Task: estimate the hybrid DFT (HSE06) result for CuNiAuO4 [Imma, orthorhombic].
Answer: computed gap of one spin 1.99 eV

Q: What does hybrid DFT (HSE06) give for RbAm2Cl8 [C2/m]?
A: The computed gap of one spin is 5.69 eV.

Q: What does hybrid DFT (HSE06) give for CsK4Ag3F12 [Im-3, cubic]?
A: The computed gap of one spin is 4.27 eV.

Q: What does hybrid DFT (HSE06) give for TlPt(PO4)2 [R-3]?
A: The computed gap of one spin is 4.16 eV.

Task: estimate the hybrid DFT (HSE06) result for EuMgSi [Pnma, orthorhombic].
Answer: computed gap of one spin 0.35 eV

Task: estimate the hybrid DFT (HSE06) result for Sr4YTi3O12 [Im-3m, cubic].
Answer: computed gap of one spin 4.25 eV

Task: estimate the hybrid DFT (HSE06) result for Rb2CaZn3F12 [R-3m, rhombohedral].
Answer: computed gap of one spin 7.62 eV

Q: What does hybrid DFT (HSE06) give for ZnMnAlS4 [Imma, orthorhombic]?
A: The computed gap of one spin is 2.39 eV.

Task: estimate the hybrid DFT (HSE06) result for Ag3Mn3TiS8 [R-3m].
Answer: computed gap of one spin 1.87 eV

Task: estimate the hybrid DFT (HSE06) result for Ce3UO8 [R-3m, rhombohedral].
Answer: computed gap of one spin 3.76 eV

Task: estimate the hybrid DFT (HSE06) result for LuPa2O6 [Immm, orthorhombic].
Answer: computed gap of one spin 5.26 eV

Q: What does hybrid DFT (HSE06) give for NiMn3(PO4)4 [Pm, monoclinic]?
A: The computed gap of one spin is 4.14 eV.